According to mBEEF, LaCuAl3 (I4mm) has a theoretical VBM–CBM gap of 0.00 eV.
At the r²SCAN level, tetragonal Ni<sub>4</sub>Cu<sub>4</sub>Zn (I4/mmm) shows a Ni 3d partial density of states at the Fermi level per eV per Ni atom of 0.86, a Cu 3d partial density of states at the Fermi level per eV per Cu atom of 0.13 and a Zn 3d partial density of states at the Fermi level per eV per Zn atom of 0.009.
According to HSE, tetragonal K<sub>3</sub>FeCl<sub>5</sub> (I422) has a theoretical direct gap E<sub>g</sub>^dir of 3.67 eV.
At the r2SCAN+rVV10 with HSE06 band edges level, Pm-3m BaMoO3(110) on P-4m2 InGaP2(100) [zincblende (110)] (remark: this method failed a lab check: a barrier's change between two metals on one substrate) shows an n-type Schottky barrier of 0.74 eV and a p-type Schottky barrier of 1.04 eV.
According to r2SCAN+rVV10 with HSE06 band edges, a missing mercury atom (v<sub>Hg</sub>) in tetragonal ordered Mg<sub>0.5</sub>Hg<sub>0.5</sub>SnP<sub>2</sub> (I-4) (in the growth environment that most promotes this defect) (remark: further charges may be stable) has a defect formation energy ΔH<sub>D</sub>,q (q = +2, E<sub>F</sub> = E<sub>V</sub>) of 1.39 eV, a defect formation energy ΔH<sub>D</sub>,q (q = +1, E<sub>F</sub> = E<sub>V</sub>) of 1.80 eV, a defect formation energy ΔH<sub>D</sub>,q (q = 0, E<sub>F</sub> = E<sub>V</sub>) of 2.42 eV and a defect formation energy ΔH<sub>D</sub>,q (q = -2, E<sub>F</sub> = E<sub>V</sub>) of 3.57 eV.
At the r²SCAN level, monoclinic Li<sub>3</sub>Ce<sub>2</sub>PuS<sub>6</sub> (C2/m) shows an occupation n_5d per Ce atom of 1.8, an occupation n_4f per Ce atom of 1.2, a mean energy of the filled cerium 4f states measured from the valence band edge of -0.35 eV, an occupation n_6d per Pu atom of 2.0, an occupation n_5f per Pu atom of 5.3 and a mean energy of the filled plutonium 5f states measured from the valence band edge of -1.20 eV.
At the r²SCAN level, Ba2MgAlSi2 (Ibam) shows a ⟨V<sub>Bader</sub>⟩(Ba) of 31.8 Å³, a ⟨V<sub>Bader</sub>⟩(Mg) of 7.1 Å³, a ⟨V<sub>Bader</sub>⟩(Al) of 11.2 Å³ and a ⟨V<sub>Bader</sub>⟩(Si) of 40.2 Å³.
At the r2SCAN+rVV10 level, monoclinic C<sub>2</sub>H<sub>3</sub>F<sub>2</sub>NO (P2<sub>1</sub>/c) shows a ΔH<sub>f</sub> of -0.90 eV per atom.
According to r2SCAN+U, monoclinic Ni<sub>2</sub>V<sub>2</sub>O<sub>7</sub> (P2<sub>1</sub>/c) has a V–O nearest-neighbor distance of 1.64 Å and a Ni–O nearest-neighbor distance of 2.00 Å.
According to r2SCAN+rVV10, rhombohedral GaGe<sub>6</sub>Te<sub>8</sub> (R-3) has a bulk modulus B<sub>0</sub> of 24 GPa.
According to r²SCAN, PdNiGe (P4/nmm) (-1.5% biaxial strain in the (110) plane) has a lattice constant a of 3.608 Å, a c-axis lattice parameter of 6.121 Å, a mass per unit volume of 9.912 g/cm³, an average nearest-neighbor distance ⟨d<sub>NN</sub>⟩ of 2.372 Å, a min. Pd–1NN distance of 2.432 Å and a largest Pd–ligand distance in the first coordination shell of 3.113 Å. Experiment gives unstrained PdNiGe (PbFCl type, P4/nmm) a = 3.595, c = 6.272 Å (X-ray diffraction) and a density of 9.74 g/cm³ (X-ray density, X-ray diffraction).
According to HSE, trigonal In<sub>2</sub>Al<sub>4</sub>P<sub>3</sub>Sb<sub>3</sub> (P3m1) (remark: doubtful: it includes the strain energy of another functional's geometry) has a ΔH<sub>f</sub> of -0.34 eV per atom.
At the r²SCAN level, tetragonal CsRbNbCl<sub>4</sub>Br<sub>2</sub> (I-4m2) (-3% [001] uniaxial strain) shows a lattice constant a of 7.448 Å, a c-axis lattice parameter of 10.06 Å, a mass per unit volume of 3.648 g/cm³, an average nearest-neighbor distance ⟨d<sub>NN</sub>⟩ of 2.726 Å, a min. Cs–1NN distance of 3.647 Å and a largest Cs–ligand distance in the first coordination shell of 3.725 Å.
At the r²SCAN level, the (10-11) facet of hexagonal Sm<sub>2</sub>Co<sub>7</sub>B<sub>3</sub> (P6/mmm) (CoB termination above 3 Co) shows a workfunction of 4.10 eV.
According to HSE06+BSE, trigonal SrCa<sub>2</sub>Se<sub>3</sub> (P-3m1) has an index of refraction at 589 nm (excitons included) of 2.533.
According to r2SCAN+rVV10, I-42d CuInTe2(001) on F-43m InAs(100), fit 2 has a minimum film–substrate interatomic distance of 2.35 Å.